TiV$_{2}$NbO$_{8}$ [P2/m] by DFT (r2SCAN) → smallest first-neighbour distance of oxygen 1.902 Å, longest center-to-vertex distance in the O coordination polyhedron 2.077 Å